- TiNi4Ga3 in I4/mmm: MACE-MPA-0 (machine-learned potential) (remark: without LO-TO splitting) maximum zone-center phonon frequency (no LO-TO splitting) 232 cm^-1
- Zr₂NbNi₂ in Immm: HSE06 hybrid DFT (remark: without LO-TO splitting) maximum zone-center phonon frequency (no LO-TO splitting) 276 cm^-1
- PtRh₂Zn in Cmmm: r2SCAN meta-GGA (remark: without LO-TO splitting) maximum zone-center phonon frequency (no LO-TO splitting) 241 cm^-1
- Hf₂AlN₃ in Immm, on the lattice of Hf2ZrN3: PET-OMat-S (machine-learned potential) (remark: without LO-TO splitting) maximum zone-center phonon frequency (no LO-TO splitting) 560 cm^-1
- LaCoGe₂ in Cmcm: r2SCAN meta-GGA (remark: without LO-TO splitting) maximum zone-center phonon frequency (no LO-TO splitting) 269 cm^-1
- AgTiF6 in P-1: r2SCAN meta-GGA (remark: without LO-TO splitting) maximum zone-center phonon frequency (no LO-TO splitting) 629 cm^-1
- Mg2In3GaO8 in R-3m: DFT (PBEsol) (remark: without LO-TO splitting) maximum zone-center phonon frequency (no LO-TO splitting) 607 cm^-1
- Cd2Zn4S3Se3 in P3m1, +1% biaxial strain in the (10-10) plane: r2SCAN meta-GGA (remark: without LO-TO splitting) maximum zone-center phonon frequency (no LO-TO splitting) 319 cm^-1
- ordered In₀.₂₅Al₀.₇₅Sb₀.₅P₀.₅ in P3m1, +0.5% uniaxial strain along [1-100]: HSE06 hybrid DFT (remark: without LO-TO splitting) maximum zone-center phonon frequency (no LO-TO splitting) 441 cm^-1
- ScPtSi in Pnma: r2SCAN meta-GGA (remark: without LO-TO splitting) maximum zone-center phonon frequency (no LO-TO splitting) 380 cm^-1
- GeTeSe in C2/m: r2SCAN+rVV10 (remark: without LO-TO splitting) maximum zone-center phonon frequency (no LO-TO splitting) 291 cm^-1
- BaSrSn2S6 in Amm2: DFT (PBEsol) (remark: without LO-TO splitting) maximum zone-center phonon frequency (no LO-TO splitting) 327 cm^-1